First-principles data

orthorhombic NiMg₁₄CaO₁₆ in No. 47, T = 600 K by r²SCAN+U → lattice thermal conductivity (k_L) 11 W/(m K), κ_lat without phonon-isotope scattering 11 W/(m K), phonon thermal conductivity for a grain size of 100 nm 6.8 W/(m K), lattice thermal diffusivity α_L 2.8 mm²/s, isochoric volumetric heat capacity 4.00 MJ/(m³ K), anharmonic linewidth/frequency (heat-capacity-weighted, %) 2.7
tetragonal NiYGe in No. 109 by r2SCAN meta-GGA → net magnetization 0.0 μB per atom
CsPdPaSe3 in P21/m by HSE06 hybrid DFT → theoretical E_gap 0.3 eV
triclinic TiZrO₃ in No. 2 by r²SCAN+U → largest site-resolved magnetic moment 1.21 μ_B, J_s 0.00 T, ferromagnetic stabilization energy relative to the lowest competing magnetic order -94 meV per magnetic atom
Zr2Mn5AlB2 in P4/mbm by r2SCAN meta-GGA → number of electrons in occupied 4d states per Zr atom 3.1, occupied Zr 4d band center relative to the Fermi level -2.48 eV, number of electrons in occupied 3d states per Mn atom 5.8, occupied Mn 3d band center relative to the Fermi level -2.35 eV, number of electrons in occupied 3p states per Al atom 2.6, occupied Al 3p band center relative to the Fermi level -3.06 eV
tetragonal terbium phosphate, point defect Mn_{Tb}, growth conditions most conducive to defect formation by r²SCAN with HSE06 band edges → E_form at the VBM (q = 0) 1.77 eV, E_form at the VBM (q = -1) 3.46 eV, E_form at the VBM (q = -2) 11.44 eV, E_form at the VBM (q = -4) 26.14 eV
rhombohedral Pu₃Sc₃LiS₈ in No. 166 by r2SCAN meta-GGA → E_above_hull 49 meV atom⁻¹, cohesive energy E_c 5.24 eV atom⁻¹, density ρ 6.00 g/cc, DFT+SOC formation energy -2.086 eV atom⁻¹
cubic GaCuRh₂ in No. 225 by r2SCAN meta-GGA → ħω_p 6.01 eV, root-mean-square Fermi velocity 4.84 ×10⁵ m/s, bulk resistivity × electron mean free path 7.28 ×10⁻¹⁶ Ω m²
monoclinic Al₄CuIr in No. 12 by HISS → density of states within about 0.2 eV of the Fermi energy 0.189 states/eV per atom
orthorhombic CuBiO₃ in No. 62 by r2SCAN meta-GGA → gravimetric heat capacity (T = 300 K) 0.304 J g⁻¹ K⁻¹
trigonal Al₂Mg₂Se₅ in No. 164, T = 600 K by r²SCAN+rVV10 → upper cut-off frequency enclosing 50% of the integrated spectral thermal conductivity κ(ω) 63 1/cm, upper cut-off frequency enclosing 90% of the integrated spectral thermal conductivity κ(ω) 119 1/cm
rhombohedral CaCrTiP₃O₁₂ in No. 161 by r²SCAN+U → square root of the per-axis mean-square displacement (MSD) of Ca at 298 K 0.103 Å, square root of the per-axis mean-square displacement (MSD) of Cr at 298 K 0.063 Å, square root of the per-axis mean-square displacement (MSD) of Ti at 298 K 0.064 Å, square root of the per-axis mean-square displacement (MSD) of P at 298 K 0.063 Å, square root of the per-axis mean-square displacement (MSD) of O at 298 K 0.103 Å
hexagonal Sn₃AlNb₂Hf₃ in No. 193 by r2SCAN meta-GGA → density ρ 10.28 g/cc, decomposition energy ΔE_d (compound minus competing phases) -19 meV atom⁻¹, cohesive energy E_c 5.46 eV atom⁻¹, density of states at the Fermi level 0.28 per eV per atom
orthorhombic AgLaSrTeS₂ in No. 63 by r²SCAN+rVV10 → average electron effective mass 0.97 m₀
I41/amd Mo2N(001) on I41/amd Mg2NF(001), fit 2 by r²SCAN+rVV10 (remark: this method failed a lab check: work of separation) → work of separation per unit area 1.01 J m⁻²
OsSe2Cl12 in Fdd2 by r²SCAN+rVV10 → E_above_hull 0.0 meV atom⁻¹, cohesive energy E_c 2.56 eV atom⁻¹, density ρ 3.42 g/cc, DFT+SOC formation energy -0.583 eV atom⁻¹